DFT results

As2Sb2SeSTe4 [Imm2]
functional: PET-OMat-S (machine-learned potential)
cell volume: 555.2 Å³
number of formula units Z: 2

CH3GeNO [Pnma]
functional: r²SCAN+D3(BJ)
unit cell volume (Z = 4): 350.3 Å³

Mg5ZnO6 [P-6m2]
functional: r2SCAN meta-GGA
unit cell volume: 132.1 Å³
number of atoms in the cell: 12

InAlGaAs2Sb [P1]
functional: HSE06 hybrid DFT
unit cell volume: 319.7 Å³
number of atoms in the cell: 12

InGaN2 [P-6m2]
functional: PET-OMAD-S (machine-learned potential)
volume of the conventional unit cell: 52.44 Å³
number of formula units Z: 1

zinc metasilicate [C2/m]
functional: PBE+D3(BJ)
volume of the unit cell (20 atoms): 206.3 Å³
volume per atom: 10.31 Å³

Li4PtIn [P6/mmm]
functional: r2SCAN meta-GGA
cell volume (Z = 1): 92.76 Å³

Zn3P2S8 [P-4n2]
functional: PBE+D3
conventional cell volume: 540.0 Å³
number of atoms in the cell: 26
volume per atom: 20.77 Å³

cubic perovskite barium zirconate
functional: HSE12
unit cell volume: 73.31 Å³
number of atoms in the cell: 5

Sc12Ni6Cu [Im-3]
functional: r2SCAN meta-GGA
volume of the unit cell (Z = 2): 712.1 Å³

K2PdBrCl3 [Amm2]
functional: revPBE
unit cell volume (14 atoms): 476.8 Å³

Cs2HgPo2 [C2/m]
functional: DFT (PBEsol)
volume of the unit cell: 512.6 Å³
number of atoms in the cell: 10

KH2NiPO5 [Pmn21]
functional: DFT (PBEsol)
volume of the unit cell: 211.6 Å³
number of formula units Z: 2
volume per atom: 10.58 Å³

wurtzite cadmium telluride
functional: DFT (PBE)
unit-cell volume (4 atoms): 145.9 Å³
volume per atom: 36.48 Å³

Cs3Ag3As2 [R-3m]
functional: r2SCAN meta-GGA
volume of the conventional unit cell (hexagonal axes, Z = 3): 801.2 Å³

In2Ga3P2Sb3 [Cm]
functional: r2SCAN meta-GGA
unit-cell volume: 546.3 Å³
number of formula units Z: 2

TlSe-type thallium indium diselenide
functional: rev-vdW-DF2
unit cell volume (Z = 4): 451.7 Å³
volume per atom: 28.23 Å³

BaYPd2Ga2 [P-3m1]
functional: optB88-vdW
unit cell volume (6 atoms): 140.6 Å³

TmNiGe2 [Cmcm]
functional: r2SCAN meta-GGA
unit cell volume (16 atoms): 273.0 Å³

MoNi3 [Pm-3m]
functional: DFT (PBEsol)
volume of the unit cell (4 atoms): 46.40 Å³

InTiVCl6 [C2/c]
functional: r²SCAN+U+rVV10
conventional cell volume: 969.5 Å³
number of formula units Z: 4

TaSi3C2Ge2 [Cm]
functional: MACE-MPA-0 (machine-learned potential)
cell volume (Z = 2): 228.1 Å³

Ta3Ni [Pm-3n]
functional: HSE06 hybrid DFT
cell volume V (8 atoms): 130.1 Å³
volume per atom: 16.26 Å³

Hf2CN [Pnnm]
functional: DFT-LDA
volume of the unit cell (8 atoms): 92.68 Å³
volume per atom: 11.59 Å³

TaRh2 [P2_1/m]
functional: r2SCAN meta-GGA
unit cell volume (6 atoms): 89.90 Å³

K2LiAlAs2 [Pmmn]
functional: r²SCAN+rVV10
conventional cell volume: 318.5 Å³
number of atoms in the cell: 12

CuGa3 [P42/mnm]
functional: SOGGA
unit-cell volume (16 atoms): 267.4 Å³

Ag2GeF8 [C2/m]
functional: r²SCAN+rVV10
volume of the unit cell (Z = 2): 282.3 Å³

CsIrS2 [P6_3/mmc]
functional: r2SCAN meta-GGA
volume of the conventional unit cell: 178.8 Å³
number of atoms in the cell: 8
volume per atom: 22.36 Å³

Cu4CrSe5 [R3m]
functional: r²SCAN+rVV10
unit cell volume (hexagonal axes, Z = 24): 4582 Å³

Mg3Zn5S6Se2 [P3m1]
functional: r2SCAN meta-GGA
unit cell volume (16 atoms): 343.0 Å³

ordered Hf0.75Ti0.25N [R-3m]
functional: DFT (PBEsol)
unit cell volume (hexagonal axes, 24 atoms): 261.6 Å³